DFT results

Task: estimate the WC result for rhombohedral Nb2Fe3Sn2 (R3m).
Answer: CBM effective mass 0.37 m_e

Q: What does r2SCAN give for tetragonal YNiZnGa2 (I-4m2)?
A: The L* (CIELAB colour) is 70, the a* is 3, the b* coordinate in CIELAB colour space is -4 and the colour coordinate C* (CIELAB) is 5.